CInV₂ (space group P6₃/mmc, no. 194) by DFT-r2SCAN -> elastic stiffness C11 320 GPa, elastic stiffness C12 84.3 GPa, elastic stiffness C13 98.8 GPa, elastic stiffness C33 294 GPa, elastic stiffness C44 115 GPa
AlB₄Nb (space group P6/mmm, no. 191) by DFT-r2SCAN -> elastic stiffness C11 658 GPa, elastic stiffness C12 102 GPa, elastic stiffness C13 43.6 GPa, elastic stiffness C33 462 GPa, elastic stiffness C44 108 GPa
BaMg₂O₈P₂ (space group P3̄, no. 147) by DFT-r2SCAN -> elastic stiffness C11 117 GPa, elastic stiffness C12 58.1 GPa, elastic stiffness C13 53.0 GPa, elastic stiffness C33 103 GPa, elastic stiffness C44 22.0 GPa, elastic stiffness C14 3.9 GPa
V2O5 (space group Cmcm) by r2SCAN+rVV10 (remark: elastically unstable) -> elastic stiffness C11 215 GPa, elastic stiffness C12 12.9 GPa, elastic stiffness C13 113 GPa, elastic stiffness C22 26.1 GPa, elastic stiffness C23 6.6 GPa, elastic stiffness C33 169 GPa
In₂P₄SiSn (space group Fmm2, no. 42) by DFT-r2SCAN -> elastic stiffness C44 45.1 GPa, elastic stiffness C55 32.3 GPa, elastic stiffness C66 30.6 GPa
O₆PtScTa (space group P4₂nm, no. 102) by DFT-r2SCAN -> elastic stiffness C11 270 GPa, elastic stiffness C12 205 GPa, elastic stiffness C13 173 GPa, elastic stiffness C33 442 GPa, elastic stiffness C44 92.0 GPa, elastic stiffness C66 212 GPa
CsF₄MgRb (space group I4mm, no. 107) by DFT-r2SCAN -> elastic stiffness C11 79.5 GPa, elastic stiffness C12 32.4 GPa, elastic stiffness C13 21.2 GPa, elastic stiffness C33 52.7 GPa, elastic stiffness C44 9.8 GPa, elastic stiffness C66 38.9 GPa
Ba₆Bi₂NP (space group P2₁/c, no. 14) by r2SCAN+rVV10 -> elastic stiffness C46 1.9 GPa